Calculated properties

La3BeScS7 [P63] by r2SCAN → energy above the convex hull 59 meV atom⁻¹, cohesion energy 5.55 eV per atom, calculated density 4.16 g/cm3
Ge3Si [P21/m], +1% biaxial strain in the (001) plane by r2SCAN → longest Si bond length in the first coordination shell 2.441 Å, strain perpendicular to the (001) plane -0.371 %
Zr6CoSe2 [P-62m] by r2SCAN → interband ε2 at 3 eV 15, interband ε2 at 5 eV 8.7
MoTeO6 [R-3], Sb on Te's site by r²SCAN with HSE06 band edges → number of unpaired electrons (q = +2) 1, number of unpaired electrons (q = +1) 0.00, number of unpaired electrons (q = -1) 0.00
NaHSeO4 [P21/c], (011) surface, ending in O over O and O, from the bulk band edges by r2SCAN → CBM depth below vacuum 3.7 eV
Pd2Se3 [C2/m] by r2SCAN → interband ε2 at 3 eV 12, interband ε2 at 5 eV 3.2
CsEuScF7 [Cmcm] by the free ion's multiplets → effective magnetic moment of the free f ion at 300 K 3.1 Bohr magnetons
CeNi2P2 [I4/mmm] by r2SCAN → ε′(633 nm) -3.3, imaginary part of the relative permittivity at 633 nm 17
melt-quenched amorphous Zr–Si–O (16.7 at.% Zr, 16.7 at.% Si and 66.7 at.% O), C on the Si site, mean across sites by HSE06 (remark: this method missed its lab check; a learned potential made the glass; only 3 of 6 sites gave a value) → unrelaxed charge transition level from E_VBM, +1 → 0 in the +1 geometry 3.11 eV, vertical charge transition level below the CBM, charge +1 to 0 2.52 eV, unrelaxed charge transition level from E_VBM, -1 → 0 in the -1 geometry 1.63 eV, vertical charge transition level below the CBM, charge -1 to 0 3.97 eV, unrelaxed charge transition level from E_VBM, -1 → -2 in the -1 geometry 5.78 eV, vertical charge transition level below the CBM, charge -1 to -2 -0.19 eV
L12 YIn3 by r2SCAN → reflectance (λ = 450 nm) 70 %, reflectance (λ = 550 nm) 74 %, reflectance (λ = 633 nm) 72 %, reflectance (λ = 650 nm) 71 %
ordered BiSb0.5As0.5 [R-3m] by HSE06 → calculated band gap with SOC 0.00 eV
LaSc0.75Al0.25O3–BaTi0.75Hf0.25O3 heterointerface, pseudomorphic on LaSc0.75Al0.25O3(001) by a dielectric-dependent hybrid + SOC (remark: this method failed a lab check: barrier for electrons) → conduction band lineup (BaTi0.75Hf0.25O3 measured from LaSc0.75Al0.25O3) -2.775 eV